Computed values

When Ba₂B₃S₆Cl (space group No. 174) is calculated with HSE, the magnetization M is 0.00 μ_B/atom.
We ran r²SCAN on ErYbMg₂ (space group No. 123) and found that its cell volume per atom is 27.4 A^3/atom.
We ran r²SCAN on ZrSeCl2 (space group Pnma) and found that its magnetization M is 0.00 μ_B/atom.
We ran r²SCAN on ZrTa₆B₄C₅ (space group No. 160) and found that its cell volume per atom is 10.6 A^3/atom.